Simulation summary

AuSiAs (R3m) by DFT (PBEsol) → compression modulus 72 GPa
Nb8O56P15 (P1) by r2SCAN meta-GGA → compression modulus 47 GPa
Cu3O12V4Y (Im-3) by DFT (PBEsol) (remark: doubtful) → compression modulus 245 GPa
Al5Rh3 (Cmmm) by r2SCAN meta-GGA → compression modulus 175 GPa
CaIn2PdPt (P4/nmm) by r2SCAN meta-GGA → compression modulus 87 GPa
ErHg3 (P6_3/mmc) by r2SCAN meta-GGA → compression modulus 73 GPa
antiperovskite AlNTi3 by r2SCAN meta-GGA → compression modulus 174 GPa
Bi3FO4 (I23) by DFT (PBEsol) → compression modulus 41 GPa
GaV8 (C2/m) by r2SCAN meta-GGA → compression modulus 143 GPa
ordered Ru2Si0.5Ge0.5 (Pmc2_1) by MACE-MPA-0 (machine-learned potential) → compression modulus 294 GPa
GeN2Y3 (P6_3/mmc) by r2SCAN meta-GGA → compression modulus 125 GPa
Ni5Si2Zr (Immm) by r2SCAN meta-GGA → compression modulus 195 GPa
La4O2Si (R-3m) by r2SCAN+rVV10 → compression modulus 66 GPa
Mn(SO2)2(AsF6)2 (Fdd2) by r2SCAN+U → compression modulus 12 GPa
AsCoO4 (C2/m) by rVV10 → compression modulus 80 GPa
CoIn2Zr6 (P-62m) by r2SCAN meta-GGA → compression modulus 105 GPa
CaLi3LuN4Si (C2/m) by r2SCAN meta-GGA → compression modulus 123 GPa
CoPPd (Pnma) by r2SCAN meta-GGA → compression modulus 202 GPa
Cl2InTl (P4/mmm) by r2SCAN+rVV10 → compression modulus 31 GPa
MoSi2-type Al2Fe (I4/mmm) by r2SCAN meta-GGA → compression modulus 126 GPa
BaFe2OS2 (Pmmn) by r2SCAN meta-GGA → compression modulus 55 GPa
TiNbPdAu (P4mm) by r2SCAN meta-GGA → compression modulus 179 GPa
BaPdIn2Sn (I4mm) by r2SCAN meta-GGA → compression modulus 57 GPa
GeSSc2 (R-3m) by r2SCAN meta-GGA → compression modulus 86 GPa